Calculated properties

With DFT-r2SCAN, we obtain for La4CoSn (space group F-43m) (remark: the magnetic order is undecided) a largest atomic moment of 0.75 μB, a magnetisation of 0.02 T, a size of the spin polarisation at Fermi level of 2 % and a lead of parallel spins over the best other order of -3 meV per magnetic atom.

Calculations on the 119Sn Mössbauer resonance in Si23 Sn1 (space group Pm-3n) with DFT-r2SCAN yield an isomer shift against CaSnO3 or SnO2 (Sn) of 3.23 mm/s and a quadrupole splitting (Sn) of 0.00 mm/s.

With r2SCAN+rVV10, we obtain for a-Ge0.39Te0.33Se0.28 (remark: a learned potential made the glass) an electronic dielectric constant of 12.9 and a static dielectric constant of 22.1.

With DFT-r2SCAN, we obtain for Ca1 Lu2 S4 (space group Pnma) a calculated band gap of 1.9 eV.

Calculations on Cu3 O1 P1 Se3 (space group Cm) with r2SCAN with spin–orbit coupling (remark: The undoped crystal's own electrons and holes change the coefficient by 10 μV/K or more up to 10¹⁸ per cm³ at 600 K and up to 10¹⁹ at 900 K, and the second set's often at heavier doping and lower temperature too. Those values, of which some even have their sign reversed, hang on the gap, and on giving electrons and holes the same relaxation time. r2SCAN usually makes a gap too narrow. HSE06 gives these bands a gap of 1.28 eV) yield a undoped Seebeck coefficient (300 K) of -373 μV/K, a undoped Seebeck coefficient (600 K) of -212 μV/K and a undoped Seebeck coefficient (900 K) of -158 μV/K.

With DFT-r2SCAN, we obtain for Eu1 Na1 O4 Si1 (space group Pnma) an energy above hull of 0.0 meV/atom, a cohesive energy of 5.69 eV/atom and a density of 4.67 g/cm³.

Calculations on Sr3Mg2Au3In (space group Amm2) with DFT-r2SCAN yield a resistivity times mean free path along worst axis of 30.3 ×10⁻¹⁶ Ω m².

With HSEsol+SOC, we obtain for Cu2 In1 Si1 Sr2 (space group P4mm) a calculated band gap of 0.0 eV.

Calculations on rhombohedral PdCoO2(0001)/body-centered cubic Na(111), fit 4 with r2SCAN+rVV10 yield a work of separation of 3.68 J/m², a shortest distance across of 2.13 Å and a contact potential of 5.23 eV.

Calculations on Mo1 Nb1 Pt14 (space group P4/mmm) with DFT-r2SCAN yield an interband ε2 (0.5 eV) of 105, an interband ε2 (0.75 eV) of 91, an interband ε2 (1 eV) of 90, an interband ε2 (1.25 eV) of 71, an interband ε2 (1.5 eV) of 57 and an interband ε2 (2 eV) of 35.

With r2SCAN+U+rVV10, we obtain for Br8 Na3 Ni1 Tl3 (space group R-3m) a mean electron mass of 5.10 electron masses.

Calculations on Cd1 Cs1 F5 Tl2 (space group Immm) with DFT-r2SCAN yield a calculated least direct gap of 3.81 eV and a calculated band gap with spin-orbit coupling of 3.64 eV.